- Na$_2$CrO$_4$ (No. 122): r²SCAN magnetic moment 0.00 μB/formula unit
- Co3Pd (P63/mmc): r²SCAN net magnetic moment 5.98 μB/formula unit
- Ca2V3O9 (Cc): r2SCAN+U net magnetic moment 0.00 μB per formula unit
- Nb$_3$VIr$_4$ (No. 10): r²SCAN total spin moment 0.78 μB/formula unit
- Ga3AsS3 (Pmn21): r²SCAN net moment 0.00 μB/formula unit
- Sc$_4$Mg$_2$Zr (No. 65): r²SCAN net magnetic moment 0.00 μB per formula unit
- Li$_2$MgSiSe$_4$ (No. 33): r2SCAN+rVV10 net magnetisation per formula unit 0.00 μ_B
- CoCr(BO3)2 (R-3): r2SCAN+U magnetic moment 0.00 μB per formula unit